formula & symmetry & case & functional & result & experiment \\
\hline
Sc$_4$Ir$_2$Pt & R$\bar{3}$m, rhombohedral & - & DFT (PBEsol) & lowest optical phonon at the zone centre (negative if imaginary) 84.79 cm⁻¹; resistivity from phonons at 300 K (in the basal plane) 14.32 μΩ cm; resistivity from phonons at 300 K (along c) 14.78 μΩ cm; electron-phonon coupling constant λ 0.217; electrons' mean free path at 300 K 10.62 nm & - \\
Rb$_3$CdH$_5$ & I4/mcm, tetragonal & +1.6% biaxial strain in the (001) plane & DFT (PBEsol) & lowest optical phonon at the zone centre (negative if imaginary) 29.86 cm⁻¹; mean electronic relative permittivity 3.203; long-wavelength refractive index (mean over directions) 1.790; birefringence (extraordinary less ordinary index) 0.025 & - \\
TaNb$_6$Au & Pm$\bar{3}$, cubic & - & MACE-MPA-0 (machine-learned potential) & lowest optical phonon at the zone centre (negative if imaginary) 74.89 cm⁻¹ & - \\
In$_5$PAs$_4$ & R3m, rhombohedral & - & DFT (PBEsol) & lowest optical phonon at the zone centre (negative if imaginary) 31.19 cm⁻¹; mean lattice thermal conductivity at 300 K 20.09 W/(m K); lattice thermal conductivity across the c axis at 300 K 21.02 W/(m K); mean lattice thermal conductivity at 300 K with a single isotope of each element 20.12 W/(m K) & InAs0.8P0.2 (alloy, F-43m): thermal conductivity 0.15 W/(cm K) (polycrystal, 300 K, melt-grown) \\